Calculated properties

Formula	Space group	Theory	Energy separation to the next valence band of the same spin [eV]
Mo5O14	P-1	r2SCAN+U	0.00